Computed values

F-43m BP(110)/Fd-3m Ge(110) by r²SCAN+rVV10 with HSE06 band edges → valence offset (film less substrate) -0.824 eV, conduction offset (film less substrate) 0.455 eV
Fdd2 Ag2O3(010) on Pm-3m BaSnO3(110) by r²SCAN+rVV10 with HSE06 band edges → valence offset (film less substrate) 0.422 eV, conduction offset (film less substrate) -0.462 eV
Pnma LaYO3(001) on P42/nmc HfO2(100) by r²SCAN+rVV10 with HSE06 band edges → valence offset (film less substrate) -0.05 eV, conduction offset (film less substrate) 0.00 eV
R3m KNO3(11-20)/I-42d CuGaSe2(101), coincidence cell 2 by r²SCAN+rVV10 with HSE06 band edges → valence offset (film less substrate) -2.91 eV, conduction offset (film less substrate) 0.777 eV
R-3m KLaO2(10-14)/Cm AlGa3N4(010) [wurtzite (11-20)] by r²SCAN+rVV10 with HSE06 band edges → valence offset (film less substrate) -1.64 eV, conduction offset (film less substrate) -0.24 eV
P-3m1 CaCd2As2(0001)/P63/mmc MoSe2(0001) by r²SCAN+rVV10 with HSE06 band edges → valence offset (film less substrate) 1.09 eV, conduction offset (film less substrate) 0.593 eV
Pnma PrScO3(100)/P4mm BaTiO3(110) by r²SCAN+rVV10 with HSE06 band edges (remark: 4f levels left out) → valence offset (film less substrate) -0.189 eV, conduction offset (film less substrate) 2.59 eV
P-4m2 AlGaAs2(100) [zincblende (110)]/P21/m Bi2In4S9(001) by r²SCAN+rVV10 with HSE06 band edges → valence offset (film less substrate) 1.12 eV
R-3 ZnPdF6(01-12)/R-3m CdCN2(01-12) by r²SCAN+rVV10 with HSE06 band edges → valence offset (film less substrate) -3.06 eV, conduction offset (film less substrate) -2.75 eV
Fm-3m Li3Sb(110)/Pm-3m SrTiO3(110) by r²SCAN+rVV10 with HSE06 band edges → valence offset (film less substrate) 3.30 eV, conduction offset (film less substrate) 0.99 eV
Fm-3m LiBr(100)/F-43m GaAs(100), coincidence cell 2 by r²SCAN+rVV10 with HSE06 band edges → valence offset (film less substrate) -2.70 eV, conduction offset (film less substrate) 2.12 eV
F-43m CdS(110)/Pm-3m BaSnO3(110) by r²SCAN+rVV10 with HSE06 band edges → valence offset (film less substrate) 1.30 eV, conduction offset (film less substrate) 0.83 eV
Pnma Sb2Se3(100) on Fm-3m PbS(100) by r²SCAN+rVV10 with HSE06 band edges → valence offset (film less substrate) -1.03 eV
P4/nmm BaHfN2(001)/P-3m1 BaMg2Bi2(0001) by r²SCAN+rVV10 with HSE06 band edges → valence offset (film less substrate) -1.96 eV, conduction offset (film less substrate) -0.386 eV
F-43m CdTe(100)/P-4m2 HgCdTe2(001) [zincblende (100)] by HSE06 hybrid DFT (remark: not checked against measurements) → valence offset (film less substrate) -0.22 eV, conduction offset (film less substrate) 0.63 eV
R-3c Ga2O3(10-11)/Fm-3m CaO(100) by r²SCAN+rVV10 with HSE06 band edges → valence offset (film less substrate) -1.35 eV, conduction offset (film less substrate) -2.03 eV